Within HSE06, the Ti-Nb-W-Al compound TiNbWAl (space group I-4m2, No. 119) is found to have a cell volume V (8 atoms) of 130.3 Å³.
Within MACE-MPA-0 (machine-learned potential), AgAlGeSeS3 (space group P1, No. 1) is found to have a volume of the conventional unit cell (7 atoms) of 165.2 Å³.
Within r²SCAN, W4SiGe7 (space group Imm2, No. 44) is found to have a volume of the unit cell (24 atoms) of 356.5 Å³.
cubic dititanium carbide was studied in MACE-MPA-0 (machine-learned potential), where its conventional cell volume equals 637.9 Å³ and its number of atoms in the cell equals 48.